Calculated properties

crystal, space group, case, theory, remark, result
tetragonal NiCoLaSi2, I-4m2, -, r²SCAN, -, V_zz at the Si nucleus 3.28 ×10²¹ V/m²; electric field gradient asymmetry η at the silicon nucleus 0.07
rhombohedral NiSrF6, R-3m, Y_Sr defect, r2SCAN with HSE06 band edges, further charges may be stable, emission linewidth at 300 K for hole capture by the 0 charge state 0.61 eV